r²SCAN with HSE06 band edges predicts that the point defect Sr(i) in tetragonal strontium stannate (in the growth limit that most favours this defect) (remark: further charges may be stable) has a formation energy with Fermi level at valence band top (charge +2) of 0.78 eV, a formation energy with Fermi level at valence band top (charge +1) of 4.21 eV and a formation energy with Fermi level at valence band top (charge 0) of 7.67 eV.
r²SCAN with HSE06 band edges gives the point defect S(F) in trigonal potassium fluorogermanate (in the growth limit that most favours this defect) (remark: further charges may be stable) a formation energy with Fermi level at valence band top (charge +3) of -5.75 eV, a formation energy with Fermi level at valence band top (charge +2) of -3.38 eV, a formation energy with Fermi level at valence band top (charge 0) of 2.47 eV and a formation energy with Fermi level at valence band top (charge -1) of 7.99 eV.
r²SCAN+rVV10 with HSE06 band edges gives the point defect V(Mg) in tetragonal GaMg2AgTe4 in I-42m (in the growth limit that most favours this defect) (remark: further charges may be stable) a formation energy with Fermi level at valence band top (charge +2) of 1.95 eV, a formation energy with Fermi level at valence band top (charge -1) of 2.16 eV and a formation energy with Fermi level at valence band top (charge -2) of 3.10 eV.
r²SCAN+rVV10 with HSE06 band edges gives interstitial Sb in InAlSb2 in R3m (in the growth that favours it most) a formation energy with Fermi level at valence band top (charge +1) of 2.50 eV, a formation energy with Fermi level at valence band top (charge 0) of 2.82 eV, a formation energy with Fermi level at valence band top (charge -1) of 3.39 eV and a formation energy with Fermi level at valence band top (charge -2) of 5.24 eV.
r²SCAN with HSE06 band edges gives the point defect Sn(Bi) in rhombohedral HfBi2CaO6 in R3 (at (0, 0, 0.71) on Wyckoff site 3a, growth optimized to form this defect) a formation energy with Fermi level at valence band top (charge 0) of 2.16 eV and a formation energy with Fermi level at valence band top (charge -1) of 3.90 eV.
r²SCAN with HSE06 band edges gives P on S's site in Sc2S3 in C2/m (site 8j at 0.25 0.34 0.76, in the growth that favours it most) a formation energy with Fermi level at valence band top (charge +3) of 0.17 eV, a formation energy with Fermi level at valence band top (charge +2) of 0.79 eV, a formation energy with Fermi level at valence band top (charge 0) of 1.73 eV and a formation energy with Fermi level at valence band top (charge -1) of 2.47 eV.
r²SCAN with HSE06 band edges predicts that the point defect P(Si) in monoclinic TiSrSiO5 in C2/c (in the growth limit that most favours this defect) (remark: further charges may be stable) has a formation energy with Fermi level at valence band top (charge +1) of -3.37 eV.
r²SCAN+rVV10 with HSE06 band edges gives the point defect V(As) in cubic ordered AlSb0.75As0.25 in P-43m (in the growth limit that most favours this defect) (remark: further charges may be stable) a formation energy with Fermi level at valence band top (charge -3) of 7.02 eV.
r²SCAN with HSE06 band edges gives the point defect V(Ca) in orthorhombic MgCaB14 in Imma (in the growth limit that most favours this defect) a formation energy with Fermi level at valence band top (charge +2) of 1.12 eV, a formation energy with Fermi level at valence band top (charge +1) of 0.41 eV, a formation energy with Fermi level at valence band top (charge 0) of 0.81 eV, a formation energy with Fermi level at valence band top (charge -1) of 1.53 eV and a formation energy with Fermi level at valence band top (charge -2) of 2.82 eV.
r²SCAN with HSE06 band edges gives the point defect Ag(Hg) in triclinic Hg2P2O7·2H2O in P-1 (Wyckoff position 2i (0.19, 0.23, 0.02), chemical potentials set by the decomposition products) a formation energy with Fermi level at valence band top (charge +1) of 0.19 eV, a formation energy with Fermi level at valence band top (charge 0) of 0.88 eV and a formation energy with Fermi level at valence band top (charge -1) of 2.81 eV.
r²SCAN with HSE06 band edges gives interstitial H in La2WO6 in Pmn21 (in the growth that favours it most) a formation energy with Fermi level at valence band top (charge +1) of -2.21 eV, a formation energy with Fermi level at valence band top (charge 0) of 1.29 eV and a formation energy with Fermi level at valence band top (charge -1) of 4.81 eV.
r²SCAN+rVV10 with HSE06 band edges gives Cr on Ba's site in hexagonal antiperovskite Ba3SbN in P63/mmc (in the growth that favours it most) (remark: further charges may be stable) a formation energy with Fermi level at valence band top (charge +1) of 0.98 eV and a formation energy with Fermi level at valence band top (charge 0) of 1.68 eV.